Simulation summary

formula, space group, functional, formation energy [eV/atom]
LaScMo₁₀, "I4/mmm, #139", HSE06, 0.23